## Zr4RuRh3 in I4/mmm, #139
r2SCAN results
number of electrons in occupied 4d states per Zr atom: 2.9
occupied Zr 4d band center relative to the Fermi level: -3.07 eV
number of electrons in occupied 4d states per Ru atom: 7.4
occupied Ru 4d band center relative to the Fermi level: -2.86 eV
number of electrons in occupied 4d states per Rh atom: 8.3
occupied Rh 4d band center relative to the Fermi level: -3.30 eV

## AgAuS4 in P2/c, at 300 K
r2SCAN results
50% quantile of the κ_L-weighted phonon frequency distribution for a 100 nm grain size: 36 cm⁻¹
90% quantile of the κ_L-weighted phonon frequency distribution for a 100 nm grain size: 127 cm⁻¹

## Ba4PdBi in C2/c
r2SCAN results
mean atomic volume: 47.6 Å3/atom

## GaSnSbO6 in P-31c, #163, conduction-band electrons
r²SCAN + SOC results
absolute Seebeck coefficient S(T = 600 K) at doping level N = 1e+18 cm⁻³: -389 μV/K
absolute Seebeck coefficient S(T = 600 K) at doping level N = 1e+19 cm⁻³: -200 μV/K
absolute Seebeck coefficient S(T = 600 K) at doping level N = 1e+20 cm⁻³: -64 μV/K

## CaMn2P2 in I4/mmm, #139, (103)-oriented surface, terminated by Mn over P
r2SCAN results
local magnetic moment of the topmost Mn atoms: 3.89 μB

## MgHgZn2Se4 in I-42m, #121
r²SCAN+rVV10 results
mean Bader basin volume V_Bader of Mg: 6.7 Å³
mean Bader basin volume V_Bader of Hg: 26.4 Å³
mean Bader basin volume V_Bader of Zn: 14.8 Å³
mean Bader basin volume V_Bader of Se: 33.9 Å³

## monoclinic UFeGe
r2SCAN results
density of states at the Fermi level with spin-orbit coupling: 0.65 per eV per atom

## Ta2PtTe7 in C2/m, #12
r²SCAN+rVV10 results
g(E_F): 0.15 per eV per atom

## C2H10Ga2Ge4N2O12 in P-1, #2
r²SCAN+rVV10 results
magnitude of e²qQ/h at the Ga site: 13.5 MHz
highest-frequency Ga NQR line: 6.94 MHz
electric field gradient V_zz at C: 3.63 ×10²¹ V/m²
asymmetry parameter of the electric field gradient at C: 0.42

## Ga3SiCN3 in Pm, #6
r2SCAN results
remark: signs depend on the cell's orientation
d11 (SHG): 4.80 pm/V
d12 (SHG): -4.43 pm/V
d13 (SHG): -3.60 pm/V
d32 (SHG): 2.98 pm/V
d31 (SHG): -0.22 pm/V
d33 (SHG): 0.06 pm/V

## ordered Sc2Se1.5S1.5 in P2_1/m, #11
r²SCAN+rVV10 results
crystal density: 3.76 g/cm^3
signed distance to the hull of all other phases (positive above): 73 meV/atom
E_coh per atom: 5.44 eV per atom

## Ti2Rh2SbAs in P-4m2, #115
r2SCAN results
mean atomic volume: 17.9 Å3/atom

## Hf3Re2Zn in P4/mmm, #123
r2SCAN results
mean atomic volume: 17.7 Å3/atom

## CsRh2As2 in I4/mmm
r2SCAN results
shear elastic modulus: 34.7 GPa
modulus of elasticity in tension: 85.2 GPa
Poisson's ratio ν: 0.23
crystal density: 6.76 g/cm^3
bulk modulus (K): 48.6 GPa
universal anisotropy index A^U: 1.0

## LaIrZn3 in Cmcm, #63
r2SCAN results
imaginary part of the interband dielectric function at 3 eV: 14
imaginary part of the interband dielectric function at 5 eV: 6.2

## Fe2Ni3Au in P4/mmm, #123
MS-PBEl results
remark: doubtful: it includes the strain energy of another functional's geometry
ΔE_f: -0.01 eV per atom